First-principles data

Cs2 Se3 Ti1 (space group Cmcm), (010) in-plane biaxial strain of +2% / DFT-PBEsol / lowest Γ-point phonon frequency excluding acoustic modes (imaginary reported as negative) 31.41 cm⁻¹
Al2 In3 N3 Sb2 (space group R3m) / PET-OMat-S (machine-learned potential) / lowest Γ-point phonon frequency excluding acoustic modes (imaginary reported as negative) 18.16 cm⁻¹